{"formula": "CaMg2N2", "sg": "P-3m1", "xc": "PBEsol", "conventional cell volume [Å³]": 65.12, "number of atoms in the cell": 5}
{"formula": "HfZr₂O₃", "sg": "P6̄2c, No. 190", "xc": "r2SCAN", "unit cell volume (Z = 2) [Å³]": 152.4}
{"formula": "Ni₃Sb", "sg": "P4̄m2, No. 115", "xc": "r2SCAN", "unit cell volume (12 atoms) [Å³]": 173.9, "volume per atom [Å³]": 14.49}
{"formula": "MgIr₂Ga", "sg": "P4/mmm, No. 123", "xc": "HSE06", "volume of the unit cell (Z = 1) [Å³]": 55.90}
{"formula": "Ti₄GaC₂As", "sg": "P6̄m2, No. 187", "xc": "SOGGA", "unit cell volume (8 atoms) [Å³]": 104.4}
{"formula": "cubic cesium hafnium bromide", "xc": "PBEsol", "unit-cell volume [Å³]": 1255, "number of atoms in the cell": 36}
{"formula": "Ba₁₂H₅I₁₂F₇", "sg": "P222, No. 16", "xc": "HSE06", "unit cell volume (Z = 1) [Å³]": 1060}
{"formula": "KMgSbCl6", "sg": "P312", "xc": "HSE06", "unit cell volume [Å³]": 273.8, "number of formula units Z": 1}
{"formula": "Zr₆AlSnC₂", "sg": "Fm3̄m, No. 225", "xc": "MACE-MPA-0 (machine-learned potential)", "conventional cell volume [Å³]": 747.4, "number of atoms in the cell": 40}
{"formula": "PrAgCl₄", "sg": "P3, No. 143", "xc": "r2SCAN+rVV10", "unit-cell volume [Å³]": 410.8, "number of atoms in the cell": 18}
{"formula": "zinc-blende SiGe", "sg": "F4̄3m, No. 216", "xc": "PBEsol", "cell volume [Å³]": 171.6, "number of formula units Z": 4}
{"formula": "ZnAlBS₄", "sg": "I4̄, No. 82", "xc": "LDA+U", "cell volume [Å³]": 246.8, "number of formula units Z": 2}
{"formula": "Pd₅Cu₄", "sg": "I4/mmm, No. 139", "xc": "PBEsol", "cell volume V [Å³]": 238.3, "number of atoms in the cell": 18, "volume per atom [Å³]": 13.24}
{"formula": "MgCd₂Se₃", "sg": "P3m1, No. 156", "xc": "LDA", "volume of the unit cell (Z = 1) [Å³]": 162.1, "volume per atom [Å³]": 27.02}
{"formula": "ordered LiGeAs₀.₅P₀.₅", "sg": "Pm, No. 6", "xc": "HSE06", "volume of the conventional unit cell (6 atoms) [Å³]": 117.2, "volume per atom [Å³]": 19.53}
{"formula": "MnHg₃Se₄", "sg": "P4̄2m, No. 111", "xc": "PBEsol", "unit cell volume (8 atoms) [Å³]": 219.0}
{"formula": "Au₁₇Al₁₂", "sg": "I4̄3m, No. 217", "xc": "PBEsol", "volume of the conventional unit cell [Å³]": 958.7, "number of atoms in the cell": 58, "volume per atom [Å³]": 16.53}
{"formula": "YLiO2", "sg": "P63/mmc", "xc": "SCAN", "cell volume V (8 atoms) [Å³]": 120.1}
{"formula": "TaCo₂Al", "sg": "P4/mmm, No. 123", "xc": "PBE", "volume of the conventional unit cell (4 atoms) [Å³]": 51.61}
{"formula": "Cd₄As₂Br₃", "sg": "Pa3̄, No. 205", "xc": "BLYP", "unit-cell volume [Å³]": 2350, "number of formula units Z": 8, "volume per atom [Å³]": 32.64}
{"formula": "In2HfO5", "sg": "Pnma", "xc": "r2SCAN", "conventional cell volume (32 atoms) [Å³]": 409.6}
{"formula": "NaAsSe2", "sg": "Pbca", "xc": "rev-vdW-DF2", "unit-cell volume (64 atoms) [Å³]": 1667}
{"formula": "AuAg", "sg": "Pm-3m", "xc": "EAM (force field)", "unit cell volume [Å³]": 34.32, "number of formula units Z": 1}
{"formula": "Co₂Ni₂B", "sg": "Ibam, No. 72", "xc": "r2SCAN", "conventional cell volume (20 atoms) [Å³]": 192.2, "volume per atom [Å³]": 9.610}
{"formula": "galena (lead(II) sulfide)", "sg": "Fm3̄m, No. 225", "xc": "r2SCAN+rVV10", "volume of the unit cell (Z = 4) [Å³]": 209.7}
{"formula": "NbWRuC", "sg": "P6̄m2, No. 187", "xc": "r2SCAN", "cell volume (8 atoms) [Å³]": 106.6}
{"formula": "ScTa₃B₄", "sg": "Pmm2, No. 25", "xc": "PBEsol", "cell volume V (Z = 1) [Å³]": 91.63}
{"formula": "TaV₂In", "sg": "P4/mmm, No. 123", "xc": "r2SCAN", "unit cell volume [Å³]": 67.68, "number of atoms in the cell": 4, "volume per atom [Å³]": 16.92}
{"formula": "Ag₃F₈", "sg": "P2₁/c, No. 14", "xc": "r2SCANh", "unit-cell volume (Z = 2) [Å³]": 298.8}
{"formula": "ZrV₂O₆", "sg": "C2/m, No. 12", "xc": "r2SCAN+U", "unit cell volume [Å³]": 194.4, "number of atoms in the cell": 18}
{"formula": "Tm₄RhIn", "sg": "F4̄3m, No. 216", "xc": "r2SCAN", "unit cell volume [Å³]": 2399, "number of formula units Z": 16, "volume per atom [Å³]": 24.99}
{"formula": "AlB2-type LuB2", "sg": "P6/mmm", "xc": "PBEsol", "volume of the unit cell [Å³]": 32.73, "number of atoms in the cell": 3}